Simulation summary

Calculations on La2C2N4ClF [Pm] with DFT (r2SCAN) yield a volume of 15 Å³/atom. With DFT-PBEsol, we obtain for ordered TiTa0.5Nb0.5N2 [I4/mmm] a volume of 10 Å³/atom. Calculations on YZr2Al [Cmcm] with DFT (r2SCAN) yield a volume of 25 Å³/atom. Calculations on ordered VMn2Ge0.5Si0.5 [P4/mmm] (P4/mmm site ordering, fraction of unlike pairs = 100%) with MACE-MPA-0 (machine-learned potential) yield a volume of 12 Å³/atom.